Computed values

trigonal Al2 As1 O6 Tl1 [P312, No. 149] was studied in r²SCAN+rVV10, where its formation enthalpy equals -2.3 eV atom⁻¹.
Within PET-MAD-S 1.6 (machine-learned potential), hexagonal Hf1 N4 Nb2 Zr1 [P-6m2, No. 187] (remark: without LO-TO splitting) is found to have an ω_max(Γ) of 665 cm-1.